DFT results

## Hg2SO4 (mercurous sulfate) (No. 13)
r2SCAN+D3(BJ) results
volume of the conventional unit cell (Z = 2): 232.5 Å³

## tetragonal copper manganese arsenide
GGA-PBE results
volume of the conventional unit cell: 86.82 Å³
number of atoms in the cell: 6
volume per atom: 14.47 Å³

## Pb3ZrHf2O9 (Amm2)
MACE-MPA-0 (machine-learned potential) results
volume of the conventional unit cell (30 atoms): 444.8 Å³
volume per atom: 14.83 Å³

## Ce4Pd10In21 (No. 12)
r²SCAN results
volume of the conventional unit cell: 1508 Å³
number of atoms in the cell: 70
volume per atom: 21.54 Å³

## BaZn2GeSn (I4mm)
DFT-LDA results
volume of the conventional unit cell (Z = 2): 221.7 Å³

## InC (No. 147)
r2SCAN+rVV10 results
volume of the conventional unit cell: 986.7 Å³
number of formula units Z: 28

## chalcopyrite silver indium telluride
rev-vdW-DF2 results
volume of the conventional unit cell: 546.6 Å³
number of atoms in the cell: 16

## CrHgTe4 (No. 10)
GGA-PBEsol results
volume of the conventional unit cell (Z = 1): 164.7 Å³

## TaW2MoAs4 (No. 25)
SCAN results
volume of the conventional unit cell: 128.5 Å³
number of formula units Z: 1
volume per atom: 16.06 Å³

## NaLiSnTeO6 (No. 146)
r²SCAN results
volume of the conventional unit cell (hexagonal axes, 30 atoms): 366.2 Å³

## Bi3SbTeSe3S4 (No. 8)
vdW-DF-cx results
volume of the conventional unit cell (Z = 2): 633.8 Å³

## cubic calcium zirconate (No. 221)
GGA-PBE results
volume of the conventional unit cell (5 atoms): 70.33 Å³
volume per atom: 14.07 Å³

## NbVB2 (No. 26)
HISS results
volume of the conventional unit cell (8 atoms): 80.35 Å³

## WS2 (R3m)
HSE06+D3 results
volume of the conventional unit cell (hexagonal axes): 150.6 Å³
number of formula units Z: 3

## MgSc2NbO5N (No. 1)
r²SCAN results
volume of the conventional unit cell: 114.8 Å³
number of formula units Z: 1

## AgCu2AsTe4 (No. 121)
SG4 results
volume of the conventional unit cell: 434.0 Å³
number of atoms in the cell: 16
volume per atom: 27.13 Å³

## InB3N3P (No. 25)
PBE+D3(BJ) results
volume of the conventional unit cell: 98.22 Å³
number of formula units Z: 1

## Ca2Rh6B (Fm-3m)
r²SCAN results
volume of the conventional unit cell (36 atoms): 538.7 Å³

## TiAl2 (No. 164)
GGA-PBE results
volume of the conventional unit cell: 50.18 Å³
number of formula units Z: 1

## Ce4AmO10 (No. 139)
r²SCAN results
volume of the conventional unit cell: 399.3 Å³
number of formula units Z: 2
volume per atom: 13.31 Å³

## LaPd2 (No. 129)
r²SCAN results
volume of the conventional unit cell (Z = 2): 130.4 Å³
volume per atom: 21.74 Å³

## LaRh2Si2 (No. 139)
GGA-PBEsol results
volume of the conventional unit cell: 171.6 Å³
number of formula units Z: 2

## SnHg3ZnTe5 (R3m)
PET-OMAD-S (machine-learned potential) results
volume of the conventional unit cell (hexagonal axes, Z = 3): 1050 Å³

## Ga2BPAs2 (No. 44)
r²SCAN results
volume of the conventional unit cell: 222.8 Å³
number of formula units Z: 2

## NbW2B4 (No. 71)
r²SCAN results
volume of the conventional unit cell: 137.8 Å³
number of formula units Z: 2

## Bi2InSbSTe5 (No. 6)
PET-OMAD-S+D3(BJ) (machine-learned potential) results
volume of the conventional unit cell (10 atoms): 287.5 Å³

## GeS (germanium monosulfide) (No. 166)
r2SCAN+D4 results
volume of the conventional unit cell (hexagonal axes): 256.8 Å³
number of atoms in the cell: 12
volume per atom: 21.40 Å³

## CuCoO2 delafossite
PET-OMAD-S (machine-learned potential) results
volume of the conventional unit cell (hexagonal axes): 115.6 Å³
number of atoms in the cell: 12

## LiHCl2 (No. 31)
HSE results
volume of the conventional unit cell: 158.4 Å³
number of formula units Z: 2
volume per atom: 19.80 Å³

## Fe3Si2 (R-3m)
GGA-PBEsol results
volume of the conventional unit cell (hexagonal axes): 362.7 Å³
number of atoms in the cell: 30

## Na2InSbS4 (No. 166)
r²SCAN results
volume of the conventional unit cell (hexagonal axes): 526.6 Å³
number of formula units Z: 3

## K3SnCl6 (No. 148)
r2SCAN+rVV10 results
volume of the conventional unit cell (hexagonal axes, 60 atoms): 1820 Å³
volume per atom: 30.34 Å³